Calculated properties

formula  space group  functional  result
Ag3ClF4  No. 9  r2SCAN  electron occupation of the 4d subshell per silver atom 9.5; centroid of the occupied Ag 4d PDOS (E_VBM = 0) -2.53 eV; electron occupation of the 3p subshell per chlorine atom 5.5; centroid of the occupied Cl 3p PDOS (E_VBM = 0) -3.25 eV; electron occupation of the 2p subshell per fluorine atom 5.7; centroid of the occupied F 2p PDOS (E_VBM = 0) -3.94 eV
SrCoAs2O7  P21/c  r²SCAN+U  electron occupation of the 2p subshell per oxygen atom 5.0; centroid of the occupied O 2p PDOS (E_VBM = 0) -3.03 eV
Rh5PdGa6  Immm  r2SCAN  electron occupation of the 4d subshell per rhodium atom 8.4; DOS-weighted average of E − E_F over occupied Rh 4d states -3.16 eV; electron occupation of the 4d subshell per palladium atom 9.3; DOS-weighted average of E − E_F over occupied Pd 4d states -4.13 eV; electron occupation of the 4s subshell per gallium atom 1.0; DOS-weighted average of E − E_F over occupied Ga 4s states -8.20 eV
Y3RuBi  No. 11  r²SCAN+rVV10  electron occupation of the 4d subshell per yttrium atom 2.0; DOS-weighted average of E − E_F over occupied Y 4d states -1.82 eV; electron occupation of the 4d subshell per ruthenium atom 7.5; DOS-weighted average of E − E_F over occupied Ru 4d states -1.99 eV; electron occupation of the 6s subshell per bismuth atom 1.6; DOS-weighted average of E − E_F over occupied Bi 6s states -11.17 eV
EuRhAl4Si2  No. 123  r2SCAN  electron occupation of the 3p subshell per aluminum atom 2.0; DOS-weighted average of E − E_F over occupied Al 3p states -4.14 eV; electron occupation of the 3p subshell per silicon atom 2.9; DOS-weighted average of E − E_F over occupied Si 3p states -3.84 eV
CaGa2Al4  No. 65  r2SCAN  electron occupation of the 4s subshell per gallium atom 1.1; DOS-weighted average of E − E_F over occupied Ga 4s states -6.78 eV; electron occupation of the 4p subshell per gallium atom 2.6; DOS-weighted average of E − E_F over occupied Ga 4p states -3.25 eV; electron occupation of the 3p subshell per aluminum atom 2.1; DOS-weighted average of E − E_F over occupied Al 3p states -4.31 eV
Au5InSb2  No. 11  r2SCAN  electron occupation of the 5s subshell per antimony atom 1.8; DOS-weighted average of E − E_F over occupied Sb 5s states -9.42 eV; electron occupation of the 5p subshell per antimony atom 3.4; DOS-weighted average of E − E_F over occupied Sb 5p states -3.74 eV
Ba6IrS2I3  No. 12  r²SCAN+rVV10  electron occupation of the 5p subshell per barium atom 6.0; DOS-weighted average of E − E_F over occupied Ba 5p states -14.68 eV; electron occupation of the 5d subshell per iridium atom 8.8; DOS-weighted average of E − E_F over occupied Ir 5d states -2.32 eV; electron occupation of the 3p subshell per sulfur atom 5.4; DOS-weighted average of E − E_F over occupied S 3p states -3.99 eV
RbTcCl6  R-3m  r²SCAN+rVV10  electron occupation of the 4p subshell per rubidium atom 6.0; DOS-weighted average of E − E_F over occupied Rb 4p states -9.07 eV; electron occupation of the 4d subshell per technetium atom 5.0; DOS-weighted average of E − E_F over occupied Tc 4d states -3.44 eV; electron occupation of the 3p subshell per chlorine atom 5.3; DOS-weighted average of E − E_F over occupied Cl 3p states -2.14 eV
Ba2GdTaO6 (barium gadolinium tantalate)  No. 225  r2SCAN  electron occupation of the 5p subshell per barium atom 5.9; centroid of the occupied Ba 5p PDOS (E_VBM = 0) -11.06 eV; electron occupation of the 5d subshell per gadolinium atom 1.4; centroid of the occupied Gd 5d PDOS (E_VBM = 0) -2.53 eV; electron occupation of the 4f subshell per gadolinium atom 7.1; centroid of the occupied Gd 4f PDOS (E_VBM = 0) -1.70 eV
Co2Sn5  No. 15  r2SCAN  electron occupation of the 3d subshell per cobalt atom 8.1; DOS-weighted average of E − E_F over occupied Co 3d states -1.45 eV; electron occupation of the 5s subshell per tin atom 1.5; DOS-weighted average of E − E_F over occupied Sn 5s states -7.15 eV; electron occupation of the 5p subshell per tin atom 2.5; DOS-weighted average of E − E_F over occupied Sn 5p states -3.59 eV
K2PbO3 (potassium plumbate)  No. 36  r2SCAN  electron occupation of the 2p subshell per oxygen atom 5.0; centroid of the occupied O 2p PDOS (E_VBM = 0) -1.06 eV